DFT results

calcium platinum oxide (CaPt3O6) in Cmmm, at 300 K by DFT (r2SCAN) -> median free path ℓ of the phonons that carry heat 170 nm, median vg of heat-carrying phonons 2.9 km/s, median heat-carrier lifetime 46 ps
SrCuScTe2Se in Cmcm, at 600 K by r2SCAN+rVV10 -> median free path ℓ of the phonons that carry heat 11 nm, median vg of heat-carrying phonons 2.0 km/s, median heat-carrier lifetime 5.0 ps
barium platinum sulfide (Ba3PtS2) in Immm, at 600 K by r2SCAN+rVV10 -> median free path ℓ of the phonons that carry heat 17 nm, median vg of heat-carrying phonons 1.6 km/s, median heat-carrier lifetime 11 ps
SrIn2As2 in P63/mmc, at 300 K by r2SCAN+rVV10 -> median free path ℓ of the phonons that carry heat 37 nm, median vg of heat-carrying phonons 2.0 km/s, median heat-carrier lifetime 21 ps
MgMnGa4Se8 in P-4, at 300 K by r2SCAN+rVV10 -> median free path ℓ of the phonons that carry heat 91 nm, median vg of heat-carrying phonons 2.1 km/s, median heat-carrier lifetime 39 ps
Sr2RhF7 in P21/c, at 300 K by DFT (r2SCAN) -> median free path ℓ of the phonons that carry heat 12 nm, median vg of heat-carrying phonons 2.2 km/s, median heat-carrier lifetime 4.5 ps
CuGeS3 in P21/m, at 300 K by r2SCAN+rVV10 -> median free path ℓ of the phonons that carry heat 24 nm, median vg of heat-carrying phonons 2.5 km/s, median heat-carrier lifetime 8.8 ps
strontium calcium telluride (SrCaTe2) in P4/mmm, at 300 K by r2SCAN+rVV10 -> median free path ℓ of the phonons that carry heat 28 nm, median vg of heat-carrying phonons 1.9 km/s, median heat-carrier lifetime 13 ps